Experimentally, NbRh (phase not stated) has a band gap of 0 eV (a metal, no gap). DFT (r2SCAN) gives NbRh [#10] a computed band gap of 0.00 eV.
DFT (PBEsol) predicts that Zr8Co2N [#12] (uniaxial ε_[010] = +2.4%, ε⊥ = 0) has a computed band gap of 0.00 eV.
When Ca2Sb2O7 (Imma) is measured, the band gap is 3.9 eV (weberite). GW (G0W0 from r2SCAN) gives weberite-type Ca2Sb2O7 a computed band gap of 4.56 eV.
hybrid DFT (HSE06) gives Y2GeO4(CO3) [#2] a computed band gap of 6.24 eV.